| compound | space group | system | theory | result |
|---|---|---|---|---|
| Pd4Cu3As | I4/mmm | - | mBEEF | density of states within about 0.4 eV of the Fermi level 0.410 states/eV per atom |
| Ag3Cd2AsO6 | C2/m | - | DFT (PBEsol) | density of states within about 0.4 eV of the Fermi level 0.152 states/eV per atom |
| CaAg<sub>2</sub>Ga<sub>2</sub> | P4/nmm, tetragonal | neutral Ga vacancy (VGa) (4-fold site), 30-atom simulation cell | HSE06 hybrid DFT | density of states within about 0.4 eV of the Fermi level 0.394 states/eV per atom |
| NbMoAs<sub>4</sub> | P2/m, monoclinic | [010]–[001] shear strain: +2.25% | r2SCAN meta-GGA | density of states within about 0.4 eV of the Fermi level 0.336 states/eV per atom; energy relative to the unstrained cell 3.278 meV/atom; shear stress 2.653 GPa |
| Zr<sub>2</sub>AgSe<sub>4</sub> | I4<sub>1</sub>/amd, tetragonal | Au dopant on an Ag site (AuAg), 1/4 substitution | HISS | density of states within about 0.4 eV of the Fermi level 0.362 states/eV per atom |
| TaW<sub>2</sub>S<sub>5</sub>Se | Cm, monoclinic | - | rVV10 | density of states within about 0.4 eV of the Fermi level 0.401 states/eV per atom; shear modulus (Hill average) 34.77 GPa; Young's modulus (Hill average) 86.41 GPa; Poisson's ratio (Hill average) 0.243 |
| TiV3C4 | Pmm2 | - | HSE06 hybrid DFT | density of states within about 0.4 eV of the Fermi level 0.345 states/eV per atom; highest zone-centre vibration of the computed cell 735.8 cm⁻¹ |
| TaWMo<sub>2</sub>Co<sub>12</sub> | P-6m2, hexagonal | vanadium dopant on a Mo site, 1/6 substitution | DFT (PBEsol) | density of states within about 0.4 eV of the Fermi level 0.912 states/eV per atom; spin polarisation near the Fermi level -1.50 %; net spin moment of the cell 4.36 μB; largest spin moment on one atom 0.199 μB |
| WNb<sub>3</sub>S<sub>7</sub>Te | Pm, monoclinic | at 4.5 GPa | HSE06 hybrid DFT | density of states within about 0.4 eV of the Fermi level 0.389 states/eV per atom |
| BaMgAu<sub>2</sub>Ga | I-4m2, tetragonal | In dopant on an Au site (InAu), 1/10 substitution | r2SCAN meta-GGA | density of states within about 0.4 eV of the Fermi level 0.516 states/eV per atom |
| Ta<sub>2</sub>GaC MAX phase | P6<sub>3</sub>/mmc, hexagonal | Al dopant on a Ta site (AlTa), 1/16 substitution | WC | density of states within about 0.4 eV of the Fermi level 0.337 states/eV per atom |
| Ti<sub>5</sub>Sn<sub>3</sub> | P6<sub>3</sub>/mcm, hexagonal | - | optB88-vdW | density of states within about 0.4 eV of the Fermi level 0.983 states/eV per atom |